DFT results

Ba2GeTe4 (space group P21/m, monoclinic) by DFT-PBEsol -> cell volume V (Z = 2) 510.6 Å³
Sn8PbSi (space group I-4, tetragonal) by PET-OMAD-S (machine-learned potential) -> unit cell volume (20 atoms) 671.5 Å³, volume per atom 33.57 Å³
TiRuAl2 (space group F-43m, cubic) by DFT-r2SCAN -> cell volume (Z = 4) 229.0 Å³, volume per atom 14.31 Å³
As2SO2 (space group C2, monoclinic) by HSE06+D3 -> unit cell volume 203.1 Å³, number of atoms in the cell 10, volume per atom 20.31 Å³
KLiMgSe2 (space group I-4m2, tetragonal) by r2SCAN+rVV10 -> unit cell volume 245.5 Å³, number of formula units Z 2
SiCoGe (space group P-62m, hexagonal) by DFT-PBEsol -> volume of the unit cell (Z = 3) 120.1 Å³
rhombohedral perovskite LaCuO3 by DFT (LDA) -> volume of the conventional unit cell (hexagonal axes) 333.9 Å³, number of atoms in the cell 30
La2Y2PSbBi2 (space group P2/m, monoclinic) by DFT-r2SCAN -> conventional cell volume 252.4 Å³, number of formula units Z 1
Na3Ba2N (space group P-3m1, trigonal) by DFT-r2SCAN -> cell volume (Z = 1) 223.4 Å³
antimony(III) telluride (Sb2Te3) (space group I41md, tetragonal) by DFT-r2SCAN (remark: doubtful: it relaxed to a cell whose proportions differ from the given one's by over 8%) -> volume of the unit cell 821.2 Å³, number of formula units Z 4
Cs3NaV2Cl9 (space group C2/m, monoclinic) by r2SCAN+U+rVV10 -> volume of the conventional unit cell (30 atoms) 789.9 Å³
MnScReO7 (space group P-3, trigonal) by r2SCAN+U+rVV10 -> unit cell volume (Z = 2) 253.4 Å³
Cd4Se3Te (space group Cm, monoclinic) by DFT-PBEsol -> conventional cell volume 467.6 Å³, number of formula units Z 2, volume per atom 29.22 Å³
δ′-dititanium nitride (space group I41/amd, tetragonal) by GFN1-xTB (tight binding) -> volume of the unit cell (12 atoms) 147.0 Å³
C28H22CuN8O6 (space group P-1) by r2SCAN+rVV10 -> volume of the conventional unit cell 601.9 Å³, number of atoms in the cell 65, volume per atom 9.260 Å³
Zn2Ge2TeSe (space group Pm, monoclinic) by DFT-r2SCAN (remark: doubtful: this method may have relaxed the cell to another structure than the given one) -> unit cell volume 135.0 Å³, number of formula units Z 1
calcium metavanadate (CaV2O6) (space group C2/m, monoclinic) by vdW-DF3-opt2 -> conventional cell volume (18 atoms) 248.9 Å³, volume per atom 13.83 Å³
CuSiO (space group C222, orthorhombic) by DFT-r2SCAN -> conventional cell volume (Z = 52) 2176 Å³
ZrV2Ga4 (space group I4/mmm, tetragonal) by DFT (LDA) -> unit-cell volume 205.5 Å³, number of atoms in the cell 14
Ni4Be2GaSi (space group P4/mmm, tetragonal) by DFT-r2SCAN -> unit cell volume (Z = 1) 80.80 Å³
Ni3ZnB (space group Pmma, orthorhombic) by DFT-r2SCAN -> unit cell volume (10 atoms) 99.00 Å³, volume per atom 9.900 Å³
ErCrO3 (space group Pnma) by r2SCAN+U+rVV10 -> cell volume V 212.8 Å³, number of formula units Z 4
Ti2BeSi2 (space group P4/mbm, tetragonal) by DFT-r2SCAN -> cell volume V 138.0 Å³, number of formula units Z 2, volume per atom 13.80 Å³
beta-MgAgSb (space group P4/nmm) by DFT-PBEsol -> unit-cell volume 130.2 Å³, number of atoms in the cell 6